Simulation summary

formula	symmetry	theory	result
InGa2BAs4	#156	GFN1-xTB (tight binding)	unit cell volume (8 atoms) 172.3 Å³; volume per atom 21.54 Å³
TiIrCuGa	#216	DFT-PBEsol	unit cell volume 220.5 Å³; number of formula units Z 4; volume per atom 13.78 Å³
Ca2Zn4Ga3Sn	#115	DFT-r2SCAN	unit cell volume (10 atoms) 198.2 Å³; volume per atom 19.82 Å³
ZrRhAl2	#63	DFT-r2SCAN	unit cell volume 269.1 Å³; number of formula units Z 4; volume per atom 16.82 Å³
Sc2Mg	#164	DFT-r2SCAN	unit cell volume (Z = 1) 73.35 Å³; volume per atom 24.45 Å³
ordered HfTa0.5Nb1.5C2	#5	DFT-PBEsol	unit cell volume (20 atoms) 271.3 Å³
Sn2Sb2Te5	#164	rev-vdW-DF2	unit cell volume (Z = 1) 292.9 Å³; volume per atom 32.55 Å³
BeInAsTe	#31	r2SCAN+rVV10	unit cell volume 201.1 Å³; number of formula units Z 2